LiCl·H2O (Cmcm) | r2SCAN+rVV10 | magnetic moment per formula unit: 0.00 μB